r²SCAN run on amorphous Co82P18 (remark: a learned potential made the glass) finished: harmonic heat capacity (100 K) = 0.236 J/(g K), harmonic heat capacity (150 K) = 0.326 J/(g K), harmonic heat capacity (200 K) = 0.374 J/(g K), harmonic heat capacity (250 K) = 0.402 J/(g K), harmonic heat capacity (300 K) = 0.419 J/(g K), harmonic heat capacity (400 K) = 0.437 J/(g K)